First-principles data

skutterudite LaRu4As12, (110) slab, top layer 2 As, then Ru2As2 | DFT-r2SCAN | electron work function: 4.88 eV